* Ru4Ge3C (space group R3): optB88-vdW volume of the conventional unit cell (hexagonal axes) 339.6 Å³, number of formula units Z 3
* Sc2Se3 (scandium(III) selenide) (space group R-3c): r²SCAN cell volume V (hexagonal axes) 728.4 Å³, number of atoms in the cell 30
* Ti4CoGa (space group P4/mcc): r²SCAN volume of the conventional unit cell (12 atoms) 188.8 Å³
* CaY2ScSe4 (space group P2/m): r²SCAN unit-cell volume 187.0 Å³, number of formula units Z 1
* Hf2TiC3 (space group Immm): PET-OMAD-S (machine-learned potential) conventional cell volume (12 atoms) 138.2 Å³
* AgAsSe2 (space group R-3m): r²SCAN unit cell volume (hexagonal axes, Z = 3) 257.4 Å³
* Hg3S2Te (space group P3m1): PBEsol unit cell volume 170.3 Å³, number of formula units Z 1, volume per atom 28.39 Å³
* MoPt (space group P4/mmm): PBEsol cell volume V 29.79 Å³, number of atoms in the cell 2
* LiC2N2Br (space group C2/m): r²SCAN unit cell volume 193.5 Å³, number of formula units Z 2
* HgBe2S2Se (space group Imm2): PBEsol unit-cell volume 216.3 Å³, number of formula units Z 2
* ordered Sn0.5Ge0.5O2 (space group Cmmm): SevenNet-l3i5 (machine-learned potential) unit cell volume (12 atoms) 133.8 Å³
* TaRuAl (space group P-62m): SevenNet-0 (machine-learned potential) conventional cell volume (9 atoms) 142.4 Å³
* Mo3TlTe3 (space group P6_3/m): SevenNet-l3i5 (machine-learned potential) conventional cell volume (14 atoms) 381.1 Å³
* 2H-molybdenum diselenide: OFR2 unit-cell volume 124.7 Å³, number of atoms in the cell 6
* Sc2MoO6 (space group P321): r²SCAN unit cell volume (27 atoms) 313.7 Å³
* KNa2Bi (space group Fm-3m): PET-OMat-S (machine-learned potential) unit cell volume 508.1 Å³, number of atoms in the cell 16
* KTP-type rubidium titanyl arsenate: HSEsol volume of the unit cell (Z = 8) 931.2 Å³
* BaMg3GeN4 (space group P-1): HSE06 cell volume V 486.7 Å³, number of formula units Z 4
* ErBiO3 (space group Pnma): HSE06 cell volume V (Z = 4) 293.0 Å³
* Y3O (space group R-3c): r²SCAN volume of the unit cell (hexagonal axes, 24 atoms) 559.2 Å³
* TiSe3 (space group P21/m): vdW-DF3-opt2 volume of the unit cell 168.3 Å³, number of formula units Z 2, volume per atom 21.04 Å³
* ordered Mg0.5Cd0.5O (space group R-3m): LAK unit cell volume (hexagonal axes) 137.9 Å³, number of atoms in the cell 12, volume per atom 11.49 Å³
* GeSiCSn (space group P3m1): PBE unit-cell volume (Z = 1) 76.05 Å³, volume per atom 19.01 Å³
* Fe2Pt3Pd7 (space group C2/m): HSE06 cell volume 352.2 Å³, number of atoms in the cell 24, volume per atom 14.68 Å³